DFT results

crystal & symmetry & system & functional & remark & result \\
\hline
Mg2SnSiAs4 & I-4 & -1% biaxial strain in the (100) plane & GLLB-SC & - & direction-averaged hole mass m$_{h}$ (harmonic mean) 0.302 mₑ \\
Ba$_{2}$Ir$_{2}$Ge$_{2}$B & C2/m, No. 12 & 193Ir Mössbauer spectrum & DFT (r2SCAN) & - & isomer shift (IS) at the Ir site relative to Ir metal 0.87 mm/s \\
delafossite CuNbN$_{2}$ & - & holes & r2SCAN + spin-orbit coupling & The undoped crystal's own electrons and holes change the coefficient by 10 μV/K or more up to 10¹⁸ per cm³ at 600 K and up to 10¹⁹ at 900 K, and the second set's often at heavier doping and lower temperature too. Those values hang on the gap, and on giving electrons and holes the same relaxation time. r2SCAN usually makes a gap too narrow. HSE06 gives these bands a gap of 1.12 eV & (PF/τ)_max (300 K, abs(S) ≥ 100 μV/K) 3.9 ×10¹⁰ W/(m K² s) \\
SrMo$_{3}$O$_{6}$(PO$_{4}$)$_{2}$ & P2$_{1}$/m, No. 11 & at T = 300 K & r2SCAN+U & - & phonon thermal conductivity in the a direction inside one 100 nm grain 1.0 W/m·K \\
C$_{10}$H$_{17}$NO$_{3}$ & P2$_{1}$, No. 4 & - & r2SCAN + spin-orbit coupling & - & energy separation of the spin-split valence bands 0.00 meV; conduction-band spin splitting 0.00 meV \\
TiPd$_{3}$Al & Cmcm, No. 63 & - & DFT (r2SCAN) & - & avg. Im ε$_{inter}$ for λ from 800 to 2500 nm 31 \\
Mg$_{5}$ZnO$_{6}$ & P$\bar{6}$m2, No. 187 & +1% (11$\bar{2}$0) biaxial strain & DFT (r2SCAN) & - & theoretical energy gap 3.25 eV \\
4H-silicon carbide & P6$_{3}$mc, No. 186 & Cu$_\text{i}$ center, at the defect's most favorable μ limit & r2SCAN with HSE06 band edges & - & E$_{form}$ at the VBM (q = 0) 6.33 eV; E$_{form}$ at the VBM (q = -1) 10.18 eV \\
MgInMoO$_{4}$ & Imma, No. 74 & - & r2SCAN+U & - & stiffness coefficient c$_{11}$ 256 GPa; stiffness coefficient c$_{12}$ 102 GPa; stiffness coefficient c$_{13}$ 125 GPa; stiffness coefficient c$_{22}$ 197 GPa; stiffness coefficient c$_{23}$ 116 GPa; stiffness coefficient c$_{33}$ 239 GPa \\
Mg$_{2}$Pd$_{5}$Ag & I4/mmm, No. 139 & - & DFT (r2SCAN) & - & Pd 4d orbital occupancy per atom 9.5; DOS-weighted average of E − E$_{F}$ over occupied Pd 4d states -2.42 eV; Ag 4d orbital occupancy per atom 9.9; DOS-weighted average of E − E$_{F}$ over occupied Ag 4d states -4.66 eV \\
Fm$\bar{3}$m CaTe(100)/P$\bar{3}$m1 MgCl$_{2}$(0001) stack & - & - & r2SCAN+rVV10 with HSE06 band edges & - & valence band offset E$_{v}$(CaTe) − E$_{v}$(MgCl$_{2}$) 4.45 eV; conduction band offset E$_{c}$(CaTe) − E$_{c}$(MgCl$_{2}$) -0.53 eV \\
NaBaCe$_{2}$(CO$_{3}$)$_{4}$F & P6$_{3}$/mmc, No. 194 & - & r2SCAN+U & - & mean Na on-site force constant 54 N/m; mean Ba on-site force constant 69 N/m; mean Ce on-site force constant 180 N/m; mean C on-site force constant 905 N/m; mean O on-site force constant 388 N/m; mean F on-site force constant 63 N/m \\
Cd$_{4}$Te$_{3}$S & Pmm2, No. 25 & Te$_\text{i}$ center, at the defect's most favorable μ limit & r2SCAN+rVV10 with HSE06 band edges & - & E$_{form}$ at the VBM (q = +3) 2.05 eV; E$_{form}$ at the VBM (q = +2) 1.49 eV; E$_{form}$ at the VBM (q = +1) 1.36 eV \\
BaMg$_{4}$Si$_{3}$ (101) surface & P4/mmm, No. 123 & - & DFT (r2SCAN) & - & WF 2.24 eV \\
P3221 SiO2(01-11) on F-43m BAs(110) & - & - & r2SCAN+rVV10 & - & shortest distance across the interface 1.38 angstrom \\
Ni$_{8}$ZnSi$_{2}$ (010) surface & Immm, No. 71 & 9.3 Å thick film & PET-OMAD-S (machine-learned potential) & - & surface energy γ 2.30 J m⁻² \\
Y$_{4}$AgGa$_{12}$ & Im$\bar{3}$m, No. 229 & - & DFT (r2SCAN) & - & Ga 4p orbital occupancy per atom 2.1; DOS-weighted average of E − E$_{F}$ over occupied Ga 4p states -3.56 eV \\
Ac$_{2}$SeS$_{2}$ & P$\bar{3}$m1, No. 164 & - & hybrid DFT (HSE06) & - & theoretical energy gap 3.24 eV \\
GeC & R-3m & +1.5% biaxial strain in the (10-10) plane & hybrid DFT (HSE06) & - & theoretical direct band gap 2.553 eV \\
Ta$_{2}$VC$_{2}$ & C2/m, No. 12 & - & DFT (r2SCAN) & - & shortest V–C bond length 1.99 angstrom; shortest Ta–C bond length 2.13 angstrom \\
Li6Pd2O7 & P-1 & - & r2SCAN shifted to the HSE06 gap & - & n(0) 2.40; high-frequency dielectric constant 5.74; 589 nm refractive index 2.65; optical anisotropy Δn in the long-wavelength limit 0.242; birefringence at 589 nm 0.387; optical absorption edge at 1 μm⁻¹ (direct transitions only) 2.62 eV \\
Pb3CdSe4 & R-3m & - & r2SCAN+rVV10 & - & volume per atom 27.2 A^3/atom \\
Sr$_{2}$PbF$_{6}$ & Immm, No. 71 & - & DFT (r2SCAN) & - & volume per atom 16.6 A^3/atom \\
Be$_{3}$Si$_{3}$O$_{6}$N$_{2}$ & R3, No. 146 & - & DFT (r2SCAN) & - & G-modulus 107 GPa; Young modulus 269 GPa \\